According to r2SCAN and r2SCAN+rVV10, HgRb6Se4 (space group No. 186) has a static relative permittivity of 7.5.
According to r2SCAN meta-GGA, Al2GaAg3 (space group No. 59) has a cell volume per atom of 16.5 A^3/atom.
According to HSE06 hybrid DFT, the ordered AgAlTe0.5S1.5 (20-1) surface (space group No. 5) (outermost layer S, subsurface Al, from the bulk band edges) has a surface ionisation energy of 6.53 eV.
According to DFT (PBEsol), an O dopant on a N site (O_N) (next to 5 Al and 1 Ga) in Al2GaN3 (space group No. 129) (site fraction 1/24) has an energy of substitution of -1.35 eV.
According to r2SCAN+rVV10, In2Te3 (space group C2/m) has an E_hull of 49 meV/atom, an energy of cohesion of 2.93 eV per atom, a calculated density of 5.70 g/cc and a DFT+SOC formation energy of -0.368 eV per atom. When In2Te3 (F-43m) is measured, the cohesive energy is 2.72 eV per atom (heats of formation), the density is 5.798 g/cm³ (X-ray) and the formation enthalpy is -45.8 kcal/mol (298 K).
At the HSE06 + spin-orbit coupling level, p-type carriers in wurtz-stannite MgCu2SiS4 shows a (PF/τ)_max (300 K, abs(S) ≥ 100 μV/K) of 6.9 ×10¹⁰ W/(m K² s).
According to an optimally tuned hybrid with spin-orbit coupling, ordered ZnTe0.5S0.5 (space group No. 122) has a calculated band gap of 2.86 eV. In experiments on ZnTe0.5S0.5 (alloy), the band gap is 2.36 eV.
According to DFT (PBEsol), ZrKRbF6 (space group No. 149) has a Voigt–Reuss–Hill shear modulus of 7.78 GPa, an aggregate Young's modulus Y (VRH) of 20.23 GPa, an elastic stiffness constant C11 of 39.24 GPa, an elastic stiffness constant C12 of 22.79 GPa and an elastic stiffness constant C13 of 10.50 GPa.
According to r2SCAN+rVV10, C5H9ClN6O2 (space group No. 4) has an E_hull of 369 meV/atom, an energy of cohesion of 4.29 eV per atom and a calculated density of 1.59 g/cc.
According to r2SCAN meta-GGA, Ta4Nb5Pt2 (space group C2/m) has an absorption cross section per unit volume of a small sphere in water from 400 to 700 nm of 13 μm²/μm³ and an absorption cross section per unit volume of a small sphere in water from 700 to 1350 nm of 3.1 μm²/μm³.
At the r2SCAN+U level, PuSrNa2Br8 (space group No. 10) shows an enthalpy of formation of -1.83 eV per atom.
At the r2SCAN+rVV10 level, KMnF3(100)/AgBr(100) shows a work of separation of 0.626 J m-2, a smallest cross-interface atomic separation of 2.67 Å and an interface dipole of -0.748 eV.